Simulation summary

orthorhombic GdNi [Cmcm] / MACE-MPA-0 (a learned potential that was trained on PBE), at its own relaxed structure and not DFT's / conventional cell volume (8 atoms) 165.7 Å³
tetragonal Y$_2$MgPt$_4$Al$_3$ [P$\bar{4}$m2] / r²SCAN / volume of the unit cell 185.4 Å³ / number of atoms in the cell 10 / volume per atom 18.54 Å³
trigonal SrGeP$_2$ [P3m1] / GGA-PBEsol / conventional cell volume 111.2 Å³ / number of atoms in the cell 4 / volume per atom 27.80 Å³
trigonal CsIr$_3$O$_6$ [P$\bar{3}$1m] / r²SCAN / volume of the unit cell 179.0 Å³ / number of formula units Z 1
rhombohedral Be$_3$Ti [R$\bar{3}$m] / CHGNet 0.3.0 (machine-learned potential) / unit-cell volume (hexagonal axes, 36 atoms) 368.4 Å³
HoCoFeCl7 [P-1] / r²SCAN+U+rVV10 / volume of the unit cell (Z = 2) 509.8 Å³ / volume per atom 25.49 Å³
tetragonal MgHf$_2$Mn [P4/mmm] / r²SCAN / unit cell volume (4 atoms) 74.52 Å³ / volume per atom 18.63 Å³
monoclinic Na$_3$AlTe$_3$ [C2/c] / r²SCAN+rVV10 / conventional cell volume (56 atoms) 1805 Å³ / volume per atom 32.24 Å³
2H-indium(III) arsenide / revPBE / unit cell volume 120.4 Å³ / number of atoms in the cell 4 / volume per atom 30.10 Å³
trigonal Pb$_3$Sn$_3$S$_4$Se$_2$ [P3m1] / PET-OMat-S (machine-learned potential) / cell volume V (Z = 1) 323.8 Å³ / volume per atom 26.99 Å³
Cs2HgSeBr6 [I4/mmm] / r²SCAN+rVV10 / cell volume V 714.2 Å³ / number of atoms in the cell 20
CuGa2RhS5 [Cm] / r²SCAN+rVV10 / unit cell volume (72 atoms) 1364 Å³
rhombohedral Pt$_2$AgCu$_3$Al$_2$ [R3m] / GGA-PBEsol / cell volume (hexagonal axes) 325.6 Å³ / number of atoms in the cell 24 / volume per atom 13.57 Å³
4H-tin(IV) sulfide / vdW-DF-C09 / unit cell volume (Z = 2) 133.7 Å³ / volume per atom 22.29 Å³
rhombohedral Mg$_2$RhCuO$_6$ [R3] / r²SCAN / volume of the conventional unit cell (hexagonal axes) 297.6 Å³ / number of atoms in the cell 30 / volume per atom 9.921 Å³
ScSn4 [Cmcm] / r²SCAN / cell volume V (20 atoms) 508.8 Å³
orthorhombic NaCoF$_3$ [Pnma] / PET-OMat-S (machine-learned potential) (remark: not the ground state) / unit cell volume (Z = 4) 244.0 Å³
Ti4SiSn [C2/m] / GGA-PBEsol / cell volume V (12 atoms) 196.7 Å³
monoclinic Be$_2$Sn$_2$As$_3$P [C2] / r²SCANh / unit cell volume (16 atoms) 343.8 Å³
monoclinic CsSbS$_6$ [P2$_1$/c] / r²SCAN+rVV10 / cell volume V (32 atoms) 913.3 Å³
cubic ZrNbMoIr [F$\bar{4}$3m] / MACE-MPA-0 (machine-learned potential) / unit cell volume 275.3 Å³ / number of formula units Z 4
cubic Mn$_3$GeC [Pm$\bar{3}$m] / r²SCAN / unit cell volume 63.90 Å³ / number of atoms in the cell 5
tetragonal Tl$_2$BaPbTe$_4$ [I$\bar{4}$2m] / r²SCAN+rVV10 / volume of the unit cell 552.3 Å³ / number of formula units Z 2
Sb2O3 [Pccn] / r²SCAN+rVV10 / volume of the unit cell (Z = 4) 325.8 Å³ / volume per atom 16.29 Å³
orthorhombic La$_2$Zn$_2$In [Cmmm] / r²SCAN / cell volume V (Z = 2) 258.9 Å³
β-acetonitrile (methyl cyanide) / DFT-LDA / cell volume V (Z = 4) 198.7 Å³
tetragonal gallium(III) arsenide (GaAs) [P4$_2$/mnm] / GFN1-xTB (tight binding) / volume of the conventional unit cell (Z = 4) 203.0 Å³
rhombohedral Pt$_3$Te$_5$Se [R3] / vdW-DF-cx / unit cell volume (hexagonal axes) 641.2 Å³ / number of atoms in the cell 27
rhombohedral Ba$_2$BiSbO$_6$ / MACE-MPA-0 (machine-learned potential) / volume of the unit cell (hexagonal axes) 489.5 Å³ / number of atoms in the cell 30 / volume per atom 16.32 Å³
Ta5W4 [I4/mmm] / GGA-PBEsol / volume of the unit cell (18 atoms) 299.7 Å³
orthorhombic potassium strontium vanadate (KSrVO$_4$) [Pnma] / r²SCAN / cell volume V (28 atoms) 431.5 Å³ / volume per atom 15.41 Å³
orthorhombic K$_2$CoMnO$_4$ [C222$_1$] / r²SCAN / cell volume 498.9 Å³ / number of atoms in the cell 32